Simulation summary

| Compound | Space group | Functional | Unit-cell volume (4 atoms) [Å³] |
|---|---|---|---|
| gallium aluminum nitride (GaAlN2) | #156 | MACE-MPA-0 (machine-learned potential) | 44.81 |